Simulation summary

| formula | symmetry | system | method | electronic heat capacity coefficient γ [mJ/(mol K²)] |
|---|---|---|---|---|
| Ni3Co2 | Cmmm | - | PBEsol+DMFT | 81.85 |
| Pd3Hg | I4/mmm | - | PBEsol+DMFT | 2.348 |
| NbRuCo | P6_3/mmc | - | PBEsol+DMFT | 7.974 |
| Rh2NiAl3 | P4/mmm | - | PBEsol+DMFT | 7.194 |
| HfGa2-type TiAl2 | - | at 10 GPa | PBEsol+DMFT | 2.373 |
| Sc4IrNi2Zn | R-3m | uniaxial strain ∥ [1-100]: -1% | PBEsol+DMFT | 14.064 |
| Ca2Ti2As2OCl2 | I4/mmm | -0.75% biaxial strain in the (001) plane | PBEsol+DMFT | 13.167 |
| Pd8CuSi2 | Immm | - | PBEsol+DMFT | 9.36 |
| Z phase (NbCrN) | - | uniaxial strain ∥ [110]: +1% | PBEsol+DMFT | 3.204 |
| Ni9GeSb2 | P4/mmm | - | PBEsol+DMFT | 25.61 |
| Hf2TiCrN4 | Imma | Imma order with 46% unlike pairs | PBEsol+DMFT | 25.808 |
| Pd7Au2 | P-31m | - | PBEsol+DMFT | 37.575 |